Simulation summary

We ran r²SCAN on Hf3NbN (Pm-3m, no. 221) and found that its unit cell volume (5 atoms) is 87.30 Å³.
We ran HSE06 on BaN2 (C2/c) and found that its unit cell volume is 222.0 Å³ and its number of formula units Z is 4.
We ran MS1 on Rb2TiBr6 (Fm-3m, no. 225) and found that its unit cell volume (Z = 4) is 1242 Å³.
We ran r²SCAN on MgPdCl4 (P-1) and found that its unit-cell volume (6 atoms) is 142.3 Å³.
When Bi2WO6 (Pca21) is calculated with vdW-DF3-opt2, the volume of the unit cell is 492.5 Å³ and the number of formula units Z is 4.
When orthorhombic Ga2Se3 (Imm2, no. 44) is calculated with r2SCAN+rVV10, the volume of the unit cell (10 atoms) is 247.9 Å³ and the volume per atom is 24.79 Å³.
We ran r²SCAN on Y2ZrN3 (P-3m1, no. 164) and found that its volume of the unit cell (Z = 1) is 81.66 Å³.
When In5As3Sb2 (R3m) is calculated with PBEsol, the cell volume V (hexagonal axes) is 921.9 Å³, the number of atoms in the cell is 30 and the volume per atom is 30.73 Å³.
We ran optB88-vdW on ZrIrSn (P-62c, no. 190) and found that its unit-cell volume (18 atoms) is 349.9 Å³.
When Ti3Sn (Pm-3n, no. 223) is calculated with PBEsol, the unit cell volume (8 atoms) is 138.7 Å³.
When Mn2CoNi2PtAl2 (P-4m2, no. 115) is calculated with r²SCAN, the unit cell volume is 101.3 Å³ and the number of atoms in the cell is 8.
When CdSiO3 (Pmn2_1, no. 31) is calculated with SevenNet-l3i5 (machine-learned potential), the conventional cell volume is 166.9 Å³ and the number of formula units Z is 2.